Calculated properties

Within r2SCAN meta-GGA, Ca2RhGa7 (P-4m2) is found to have a R at λ = 450 nm of 61 %, a R at λ = 550 nm of 58 %, a R at λ = 633 nm of 61 % and a R at λ = 650 nm of 60 %.
Within r2SCAN meta-GGA, Hf3Au2Al4 (C2/m) is found to have a R at λ = 450 nm of 47 %, a R at λ = 550 nm of 49 %, a R at λ = 633 nm of 52 % and a R at λ = 650 nm of 52 %.
Within r2SCAN meta-GGA, AgLa₂Si₃ (Fmmm, #69) is found to have a R at λ = 450 nm of 42 %, a R at λ = 550 nm of 44 %, a R at λ = 633 nm of 47 % and a R at λ = 650 nm of 47 %.
AlGeTi (Cmcm, #63) was studied in r2SCAN meta-GGA, where its R at λ = 450 nm equals 51 %, its R at λ = 550 nm equals 54 %, its R at λ = 633 nm equals 53 % and its R at λ = 650 nm equals 53 %.
Within r2SCAN meta-GGA, In₆Mg₅Y (Immm, #71) is found to have a R at λ = 450 nm of 73 %, a R at λ = 550 nm of 71 %, a R at λ = 633 nm of 71 % and a R at λ = 650 nm of 72 %.
Within r2SCAN meta-GGA, HfVZn₄ (F4̄3m, #216) is found to have a R at λ = 450 nm of 56 %, a R at λ = 550 nm of 56 %, a R at λ = 633 nm of 58 % and a R at λ = 650 nm of 58 %.
InRu₂Y₆ (Immm, #71) was studied in r2SCAN meta-GGA, where its R at λ = 450 nm equals 56 %, its R at λ = 550 nm equals 56 %, its R at λ = 633 nm equals 54 % and its R at λ = 650 nm equals 54 %.
PtRhSe₄ (P2/m, #10) was studied in r²SCAN+rVV10, where its R at λ = 450 nm equals 54 %, its R at λ = 550 nm equals 49 %, its R at λ = 633 nm equals 48 % and its R at λ = 650 nm equals 48 %.